DFT results

Task: estimate the r2SCAN meta-GGA result for RbYS2 (R-3m) (remark: doubtful: it includes the strain energy of another functional's geometry).
Answer: heat of formation -2.19 eV/atom

Task: estimate the r2SCAN+D4 result for Bi2TeS2 (R3m).
Answer: heat of formation -0.38 eV/atom

Q: What does DFT (PBE) give for W2Si3 (Fmmm)?
A: The heat of formation is 0.27 eV/atom.

Task: estimate the r2SCAN meta-GGA result for YbInGa (P63mc).
Answer: heat of formation -0.60 eV/atom